At the r²SCAN level, Ca2MgSi2 (P4/mbm) shows a smallest silicon–silicon separation d_min of 2.38 Å, a closest Mg–Si contact distance of 2.90 Å and a closest Ca–Si contact distance of 3.10 Å. At the r2SCAN+rVV10 level, NaSb2 (C2/m) shows a smallest antimony–antimony separation d_min of 2.86 Å and a closest Na–Sb contact distance of 3.24 Å. According to r²SCAN, KNaSmTaO5 (P4/nmm) has a closest Ta–O contact distance of 1.84 Å, a closest Na–O contact distance of 2.27 Å, a closest Sm–O contact distance of 2.45 Å and a closest K–O contact distance of 2.86 Å. At the r²SCAN level, BaMg6Ag2 (P4/mmm) shows a closest Mg–Ag contact distance of 2.84 Å, a smallest magnesium–magnesium separation d_min of 3.16 Å and a closest Ba–Ag contact distance of 3.57 Å. According to r²SCAN, MnGa3 (P42/mnm) has a closest Mn–Ga contact distance of 2.41 Å. According to r²SCAN, Sc2Ir3Ga9 (Cmcm) has a closest Ir–Ga contact distance of 2.51 Å and a closest Sc–Ga contact distance of 2.92 Å. According to r2SCAN+rVV10, C11H17NO4 (Cc) has a closest H–N contact distance of 1.02 Å, a closest H–O contact distance of 1.02 Å, a closest C–H contact distance of 1.09 Å, a closest C–O contact distance of 1.23 Å, a closest C–N contact distance of 1.35 Å and a smallest carbon–carbon separation d_min of 1.49 Å. According to r²SCAN, Th11Ru12C18 (I-43m) has a smallest carbon–carbon separation d_min of 1.41 Å, a closest Ru–C contact distance of 1.96 Å, a closest Th–C contact distance of 2.63 Å and a closest Th–Ru contact distance of 3.08 Å. According to r²SCAN, YAg3P2S8 (C2/c) has a closest P–S contact distance of 2.03 Å, a closest Ag–S contact distance of 2.54 Å and a closest Y–S contact distance of 2.77 Å. At the r2SCAN+rVV10 level, K3Ce2YS6 (C2/m) shows a closest Y–S contact distance of 2.78 Å, a closest Ce–S contact distance of 2.86 Å and a closest K–S contact distance of 3.18 Å. According to r2SCAN+rVV10, C22H34MnN6O12 (P-1) has a closest Mn–O contact distance of 2.19 Å. At the r²SCAN level, SrCa3Pt2 (Pmc21) shows a closest Ca–Pt contact distance of 2.92 Å and a closest Sr–Pt contact distance of 3.24 Å.